DFT results

| Crystal | Symmetry | Functional | Formation energy [eV per atom] |
|---|---|---|---|
| C12H13NO3 | P2_1 | r²SCAN+rVV10 | -0.3 |
| YRhIn4Ga | P4/mmm | r²SCAN | -0.5 |
| Ru4CuAl3 | R-3m | r²SCAN | -0.4 |
| BaHf3N4 | R-3m | r²SCAN | -1.7 |